Computed values

compound; symmetry; functional; remark; net moment m per formula unit [μB]
CaNiSnN2; P4/nmm; DFT (r2SCAN); -; 0.00
Ca2CuPBr2; P63/mmc; r²SCAN+rVV10; -; 0.00
YMgGa; Pnma; DFT (PBE); -; 0.00
Fe2IrTcO8; P2; DFT (r2SCAN); -; 5.99
Mg4Mn4Si3Ge; I4mm; TM; "not the ground state; doubtful: the cell isn't fully relaxed"; 7.87
ScRh8; I4/mmm; DFT (r2SCAN); -; 1.38
antiperovskite Ca3BiN; Pm-3m; DFT (r2SCAN); -; 0.00
TiOBr; Pmmn; HSE06+D3; -; 0.00
Li3Ga3N4; I-42m; hybrid DFT (HSE06); -; 0.00
CsCl-type ScIr; -; r²SCAN+rVV10; -; 0.00
Y5Mg4Au; P4/mmm; DFT (r2SCAN); -; 0.77
Na2PtTe2; Immm; HSE06+D3; -; 0.00